GaWCN in P3m1; PBEsol; unit cell volume (Z = 1) 48.38 Å³
α-quartz SiO2 in P3221; rigid-ion Morse (force field); unit cell volume 114.1 Å³; number of atoms in the cell 9
Ca2Sn4Se5S in Cmmm; PBEsol; unit cell volume 618.0 Å³; number of formula units Z 2; volume per atom 25.75 Å³
ScNiLiAl in Imm2; r²SCAN+rVV10; unit cell volume 115.5 Å³; number of formula units Z 2
Sr2Ca2GeTe2 in Fdd2; r²SCAN+rVV10; unit cell volume 1762 Å³; number of atoms in the cell 56
Hg4SSeTe2 in Cm; Stillinger-Weber (force field); unit cell volume 478.8 Å³; number of formula units Z 2; volume per atom 29.93 Å³
A15 Nb3Ge; PBE+D3; unit cell volume 132.6 Å³; number of atoms in the cell 8
Cs3Bi in P63/mmc, #194; r²SCAN; unit cell volume (8 atoms) 472.4 Å³; volume per atom 59.05 Å³
NiSi in P4/mmm, #123; LDA; unit cell volume (Z = 1) 21.55 Å³
FeTi2S2Se2 in C2/m, #12; PBE; unit cell volume 231.7 Å³; number of atoms in the cell 14
BaSnSb2S6 in P21/m, #11; r²SCAN+rVV10; unit cell volume (20 atoms) 479.6 Å³; volume per atom 23.98 Å³
Al3B3N5P in Amm2, #38; LDA; unit cell volume (Z = 2) 281.2 Å³